Within GGA-PBEsol, Pb3SnSeSTe2 (Cm) is found to have a cell volume (16 atoms) of 472.9 Å³. GaPSe4 (I-4) was studied in r2SCAN+rVV10, where its volume of the conventional unit cell (Z = 2) equals 309.0 Å³ and its volume per atom equals 25.75 Å³. NaAgNi2V2O8 (P-1) was studied in r2SCAN+U+rVV10, where its cell volume V equals 372.1 Å³ and its number of formula units Z equals 2. Within GGA-PBE, monoclinic GaAlO3 is found to have a volume of the unit cell (20 atoms) of 204.1 Å³ and a volume per atom of 10.20 Å³. In2BAl2Sb5 (Imm2) was studied in GGA-PBEsol, where its volume of the unit cell equals 570.1 Å³ and its number of formula units Z equals 2. InGeTe3 (P-31m) was studied in rev-vdW-DF2, where its cell volume V equals 319.1 Å³ and its number of formula units Z equals 2. Ba2CuO2F (R-3m) was studied in r2SCAN+rVV10, where its volume of the conventional unit cell (hexagonal axes, 18 atoms) equals 378.2 Å³. cubic perovskite BaMoO3 was studied in LAK, where its cell volume (5 atoms) equals 68.41 Å³. Within GGA-PBEsol, Na2Nb4O11 (C2/m) is found to have a cell volume V (Z = 2) of 494.9 Å³. Within PET-MAD-S 1.6 (machine-learned potential), CsCl-type AuZn is found to have a volume of the conventional unit cell of 31.20 Å³, a number of formula units Z of 1 and a volume per atom of 15.60 Å³. AlB2N3 (P-3m1) was studied in r2SCAN+D3(BJ), where its cell volume V equals 132.3 Å³, its number of formula units Z equals 2 and its volume per atom equals 11.02 Å³. Within r²SCAN, ZrNbC2 (P63/mmc) is found to have a unit cell volume of 96.56 Å³ and a number of formula units Z of 2. Within PBE+D3(BJ), Bi2SSeTe (R3m) is found to have a unit-cell volume (hexagonal axes, Z = 3) of 432.0 Å³. Within r²SCAN, Sr7Pd2Ag2 (Imm2) is found to have a unit-cell volume (22 atoms) of 766.0 Å³. Cd2ZnSTe2 (P3m1) was studied in PET-MAD-S 1.6 (machine-learned potential), where its unit cell volume equals 177.2 Å³ and its number of formula units Z equals 1. rhombohedral K2Sn2O3 was studied in PBE+D3(BJ), where its unit-cell volume (hexagonal axes) equals 444.8 Å³, its number of atoms in the cell equals 21 and its volume per atom equals 21.18 Å³. Within r²SCAN, ZrVTc2 (Fm-3m) is found to have a unit cell volume of 247.8 Å³ and a number of formula units Z of 4. Within r²SCAN, FeAlPb (I4mm) (remark: doubtful: two programs disagree under PBEsol) is found to have a cell volume V of 114.2 Å³, a number of formula units Z of 2 and a volume per atom of 19.04 Å³. BaMg2LaFe (P4/mmm) was studied in MACE-MPA-0 (machine-learned potential), where its unit cell volume equals 146.3 Å³, its number of formula units Z equals 1 and its volume per atom equals 29.26 Å³. Sc6GaSi (P-6m2) was studied in r²SCAN, where its volume of the conventional unit cell (8 atoms) equals 163.8 Å³ and its volume per atom equals 20.48 Å³. Within MACE-MPA-0+D3(BJ) (machine-learned potential), rutile titania (P42/mnm) is found to have a cell volume V (6 atoms) of 62.86 Å³. fluorite-type stannic oxide was studied in rigid-ion Morse (force field), where its conventional cell volume (Z = 4) equals 130.5 Å³. Sc3C4 (P4/n) was studied in r²SCAN, where its conventional cell volume equals 840.0 Å³ and its number of atoms in the cell equals 70. Sr3CoC3P3 (P63/m) was studied in HSE, where its cell volume equals 456.8 Å³, its number of atoms in the cell equals 20 and its volume per atom equals 22.84 Å³.